LiLaPbP2 (Pmmm) | PET-OMat-S (machine-learned potential) | unit cell volume: 111.2 Å³ | number of formula units Z: 1
Al2NP (P3m1) | PBEsol | cell volume: 59.76 Å³ | number of formula units Z: 1
YbNi2As2 (I4/mmm) | PET-OMat-S (machine-learned potential) | unit cell volume (10 atoms): 158.0 Å³
InGa3PSb3 (Cm) | PBEsol | unit cell volume: 355.3 Å³ | number of atoms in the cell: 16
Al12AgAu3 (Im-3m) | PBE | volume of the unit cell (32 atoms): 534.4 Å³ | volume per atom: 16.70 Å³
LuAlZr2O7 (Imma) | PBEsol | cell volume V (44 atoms): 522.0 Å³ | volume per atom: 11.86 Å³
A15 Mo3Ir | LDA | unit-cell volume (Z = 2): 118.6 Å³
V2Mn3Ga (Cmmm) | r2SCAN | unit cell volume: 164.3 Å³ | number of atoms in the cell: 12